First-principles data

Formula  Symmetry  Theory  Result
Y5Al2  Ibam  DFT-r2SCAN  electrons per atom (filled shells, Y 4d) 2.0; band centre from the Fermi level (filled shells, Y 4d) -1.21 eV; electrons per atom (filled shells, Al 3p) 2.6; band centre from the Fermi level (filled shells, Al 3p) -1.57 eV
monoclinic HfUK2N4  P2/m  DFT-r2SCAN  electrons per atom (filled shells, Hf 5d) 2.0; band centre from the valence band top (filled shells, Hf 5d) -2.73 eV; electrons per atom (filled shells, N 2p) 4.0; band centre from the valence band top (filled shells, N 2p) -2.16 eV
orthorhombic C5H9NO4  Ibam  r2SCAN+rVV10  electrons per atom (filled shells, N 2p) 4.2; band centre from the valence band top (filled shells, N 2p) -6.74 eV
Tutton's salt Cs2Fe(SO4)2·6H2O  -  r2SCAN+U  electrons per atom (filled shells, S 3p) 1.2; band centre from the valence band top (filled shells, S 3p) -7.48 eV; electrons per atom (filled shells, O 2p) 5.0; band centre from the valence band top (filled shells, O 2p) -4.90 eV